At the r2SCAN level, SrNi2Ge2 in P4/nmm shows a nearest-neighbour Ni–Ge distance of 2.40 Å and a nearest-neighbour Sr–Ni distance of 3.21 Å.
At the r2SCAN level, CsPO3 in Pnma shows a nearest-neighbour P–O distance of 1.49 Å and a nearest-neighbour Cs–O distance of 3.03 Å.
At the r2SCAN level, Sc3ZrGa12 in P4/mmm shows a shortest Ga–Ga distance of 2.86 Å, a nearest-neighbour Sc–Ga distance of 2.86 Å and a nearest-neighbour Zr–Ga distance of 2.88 Å.
According to r2SCAN, La2Co2Si in C2/c has a nearest-neighbour Co–Si distance of 2.34 Å and a nearest-neighbour La–Co distance of 2.68 Å.
According to r²SCAN+U+rVV10, V2Cl3F in C2/m has a nearest-neighbour V–F distance of 2.08 Å and a nearest-neighbour V–Cl distance of 2.46 Å.
At the r2SCAN level, Zr2Ru3Ga2 in C2/m shows a nearest-neighbour Ru–Ga distance of 2.51 Å and a nearest-neighbour Zr–Ru distance of 2.70 Å.
According to r²SCAN+U, Sr3Y2BiCu3FeO12 in Amm2 has a nearest-neighbour Fe–O distance of 1.89 Å, a nearest-neighbour Cu–O distance of 1.92 Å, a nearest-neighbour Bi–O distance of 2.09 Å, a nearest-neighbour Y–O distance of 2.32 Å and a nearest-neighbour Sr–O distance of 2.41 Å.
At the r²SCAN+rVV10 level, FrTiSe2 in C2/c shows a nearest-neighbour Ti–Se distance of 2.46 Å and a nearest-neighbour Fr–Se distance of 3.80 Å.